Calculated properties

Calculations on Y2BiO5 in P21 with r²SCAN+rVV10 yield a total magnetization of 0.00 μB per formula unit.
With DFT (LDA), we obtain for Heusler VCo₂Ga a total magnetization of 1.63 μB per formula unit.
Calculations on Mn₂Pb₃Se₃Te₂ in R3̄m with DFT-PBEsol (remark: another spin order may be lower) yield a total magnetization of 9.96 μB per formula unit.
With vdW-DF3-opt2, we obtain for NaYbP₂S₆ in P1̄ a total magnetization of 0.93 μB per formula unit.
With r²SCAN+rVV10, we obtain for matlockite-type CaHBr a total magnetization of 0.00 μB per formula unit.
Calculations on GdCuO₂ in R3̄m with DFT-r2SCAN yield a total magnetization of 0.00 μB per formula unit.
Calculations on Zr4TiGe3 in I4/mcm with DFT-r2SCAN yield a total magnetization of 0.00 μB per formula unit.
Calculations on BiMg₂FeO₆ in R3 with DFT-r2SCAN yield a total magnetization of 0.00 μB per formula unit.
Calculations on In₄GeSe₄ in Pa3̄ with HSE06+D3 yield a total magnetization of 0.00 μB per formula unit.
Calculations on La₂YGaO₆ in R3̄ with DFT-r2SCAN yield a total magnetization of 0.00 μB per formula unit.
With HISS, we obtain for YFeF₆ in Fm3̄m (remark: other calculations of this phase find no net moment) a total magnetization of 5.00 μB per formula unit.
Calculations on Co4Al5Si in P3m1 with DFT-r2SCAN (remark: the magnetic order is undecided) yield a total magnetization of 1.07 μB per formula unit.